First-principles data

When neutral antisite Sb on the Pd sublattice (next to 2 Mg, 7 Pd and 3 Sb) in monoclinic Pd4MgSb (space group C2/m) (36-atom cell, μi = μi(pure element)) is calculated with PET-OMat-S (machine-learned potential), the defect formation energy is 0.52 eV.
When a neutral S vacancy (site 2 of 4) in trigonal Zn3Cd3S4Te2 (space group P3m1) (36-atom cell, μi = μi(pure element)) is calculated with HSE06 hybrid DFT, the defect formation energy is 3.34 eV.
We ran PET-OMat-S (machine-learned potential) on a neutral Ag vacancy (site 4 of 5) in Ag12Zn3Ga (space group P4/mmm) (32-atom cell, from the pure elements) and found that its defect formation energy is 0.62 eV.
We ran r2SCAN meta-GGA on a neutral O vacancy in monoclinic Ti4ScBa5O15 (space group Cm) (Wyckoff 2a, (x, y, z) = (0.5, 0, 0.98), O-rich chemical potentials) and found that its defect formation energy is -0.39 eV.